Simulation summary

Calculations on a randomly mixed alloy of Ba0.9Ca0.1WO4 (I41/a, no. 88) with DFT-r2SCAN yield a mean separation between nearest-neighbor barium and oxygen atoms of 2.76 Å and a mean separation between nearest-neighbor calcium and oxygen atoms of 2.57 Å.
With DFT-r2SCAN, we obtain for a randomly mixed alloy of Hf0.75Zr0.25O2 (Pbca, no. 61) a mean separation between nearest-neighbor hafnium and oxygen atoms of 2.15 Å and a mean separation between nearest-neighbor zirconium and oxygen atoms of 2.16 Å.
With DFT-r2SCAN, we obtain for a randomly mixed alloy of Cu3As0.75Fe0.25S4 (I-42m, no. 121) a mean separation between nearest-neighbor arsenic and sulfur atoms of 2.26 Å and a mean separation between nearest-neighbor iron and sulfur atoms of 2.24 Å.
With DFT-r2SCAN, we obtain for a random alloy of Ta0.5Mn0.5B2 (P6/mmm) a mean separation between nearest-neighbor tantalum and boron atoms of 2.42 Å and a mean separation between nearest-neighbor manganese and boron atoms of 2.39 Å.
With DFT-r2SCAN, we obtain for a random alloy of CuAl0.5Ga0.5Se2 (I-42d) a mean separation between nearest-neighbor aluminum and selenium atoms of 2.41 Å and a mean separation between nearest-neighbor gallium and selenium atoms of 2.43 Å.
With DFT-r2SCAN, we obtain for a randomly mixed alloy of FeSi0.5Ti0.5 (Pm-3m, no. 221) a mean separation between nearest-neighbor iron and silicon atoms of 2.43 Å and a mean separation between nearest-neighbor iron and titanium atoms of 2.47 Å.
With r²SCAN+U, we obtain for a random alloy of CaCo0.25Mg0.75Si2O6 (C2/c) a mean separation between nearest-neighbor cobalt and oxygen atoms of 2.10 Å and a mean separation between nearest-neighbor magnesium and oxygen atoms of 2.08 Å.
With r²SCAN+rVV10, we obtain for a randomly mixed alloy of Ba0.733Sr0.267S3 (P-421m, no. 113) a mean separation between nearest-neighbor barium and sulfur atoms of 3.35 Å and a mean separation between nearest-neighbor strontium and sulfur atoms of 3.30 Å.
With DFT-r2SCAN, we obtain for a randomly mixed alloy of Gd0.125Y0.875NbO4 (C2/c, no. 15) a mean separation between nearest-neighbor gadolinium and oxygen atoms of 2.38 Å and a mean separation between nearest-neighbor yttrium and oxygen atoms of 2.36 Å.
With DFT-r2SCAN, we obtain for a randomly mixed alloy of Cu0.875Ag0.125GaS2 (I-42d, no. 122) a mean separation between nearest-neighbor copper and sulfur atoms of 2.30 Å and a mean separation between nearest-neighbor silver and sulfur atoms of 2.49 Å.
With r²SCAN+rVV10, we obtain for a randomly mixed alloy of InAs0.889Sb0.111 (F-43m, no. 216) a mean separation between nearest-neighbor indium and arsenic atoms of 2.64 Å and a mean separation between nearest-neighbor indium and antimony atoms of 2.78 Å.
With r²SCAN+U, we obtain for a randomly mixed alloy of LaTi0.5Y0.5O3 (Pnma, no. 62) a mean separation between nearest-neighbor titanium and oxygen atoms of 2.09 Å and a mean separation between nearest-neighbor yttrium and oxygen atoms of 2.23 Å.
With DFT-r2SCAN, we obtain for a randomly mixed alloy of Pd0.746Pt0.254 (Fm-3m, no. 225) an average Pd–Pd nearest-neighbor distance of 2.77 Å, a mean separation between nearest-neighbor palladium and platinum atoms of 2.77 Å and an average Pt–Pt nearest-neighbor distance of 2.76 Å.
With DFT-r2SCAN, we obtain for a random alloy of Cu0.125Ag0.875AlS2 (I-42d) a mean separation between nearest-neighbor copper and sulfur atoms of 2.36 Å and a mean separation between nearest-neighbor silver and sulfur atoms of 2.56 Å.
With r²SCAN+rVV10, we obtain for a random alloy of Mg0.756Zn0.244Te (F-43m) a mean separation between nearest-neighbor magnesium and tellurium atoms of 2.78 Å and a mean separation between nearest-neighbor zinc and tellurium atoms of 2.66 Å.
With DFT-r2SCAN, we obtain for a random alloy of Ir0.5Rh0.5O2 (P42/mnm) a mean separation between nearest-neighbor iridium and oxygen atoms of 1.97 Å and a mean separation between nearest-neighbor rhodium and oxygen atoms of 1.98 Å.